Calculated properties

crystal	symmetry	functional	result
tetragonal intermetallic Ni5Pt4	I4/mmm	PBEsol+DMFT	electronic heat capacity coefficient γ 73.224 mJ/(mol K²)
cubic intermetallic MgHfRhGa	F-43m	DFT-r2SCAN	energy above hull 116 meV/atom; cohesive energy 4.65 eV/atom; states at Fermi level 0.51 per eV per atom; unenhanced Sommerfeld coefficient 4.84 mJ/(mol K²); density 9.33 g/cm³; formation energy with spin-orbit coupling -0.560 eV/atom
Zr4NiGa	I422	DFT-r2SCAN	energy above hull 41 meV/atom; cohesive energy 5.42 eV/atom; states at Fermi level 1.13 per eV per atom; unenhanced Sommerfeld coefficient 15.90 mJ/(mol K²); density 7.07 g/cm³
orthorhombic vanadium cobalt silicide (VCoSi)	Pnma	r2SCAN, harmonic	ratio of the lowest phonon gap's upper edge to its lower (1 if there is no gap) by r2SCAN 1.33; zero-point energy by r2SCAN 53.5 meV per atom; vibrational entropy at 298 K by r2SCAN 63.0 J/(mol K)